At the r2SCAN level, orthorhombic MnNaS₂ (No. 31) shows a unit-cell volume of 152.1 Å³ and a number of atoms in the cell of 8.